DFT results

Compound	Symmetry	Functional	Remark	Result	measured
rock-salt CoO	Fm-3m	RPBE	the same as without the splitting, since it is a metal in RPBE	maximum phonon frequency at Γ with the non-analytical term correction 293 1/cm	zone-centre LO phonon = 520 cm⁻¹ (rock-salt, neutron scattering)
ceria (CeO2)	Fm-3m	r2SCAN+D3	-	maximum phonon frequency at Γ with the non-analytical term correction 548 1/cm; ω_LO(q → 0) 548 1/cm	zone-centre LO phonon = 597 cm⁻¹ (fluorite)